We ran DFT (r2SCAN) on CsCa3O (space group Amm2, no. 38) and found that its cell volume V is 3590 Å³ and its number of atoms in the cell is 80. When FrNiTiOF5 (space group Imma, no. 74) is calculated with r2SCAN+U, the unit cell volume is 556.2 Å³ and the number of formula units Z is 4. When Hf3Ga3Al2 (space group Pmmm, no. 47) is calculated with r2SCAN+SOC, the volume of the unit cell is 140.8 Å³ and the number of atoms in the cell is 8. When Pt2CuAl (space group P4/mmm, no. 123) is calculated with vdW-DF-cx, the conventional cell volume (4 atoms) is 55.41 Å³. When KW2O6 (space group Fd-3m, no. 227) is calculated with DFT (r2SCAN), the unit cell volume (Z = 8) is 1089 Å³ and the volume per atom is 15.12 Å³. We ran HSE03 on LiCu4Zn4 (space group I4/mmm, no. 139) and found that its volume of the unit cell is 237.0 Å³ and its number of atoms in the cell is 18. When SiOS (space group I2_12_12_1, no. 24) is calculated with r2SCAN+rVV10, the unit cell volume is 216.5 Å³ and the number of formula units Z is 4. We ran DFT (PBEsol) on InAl4N5 (space group I-4) and found that its unit cell volume (20 atoms) is 226.3 Å³ and its volume per atom is 11.31 Å³.